First-principles data

Formula; Space group; Functional; Heat of formation [eV per atom]
CuZn4AsTe3; P63mc; HSE06+D3; -0.30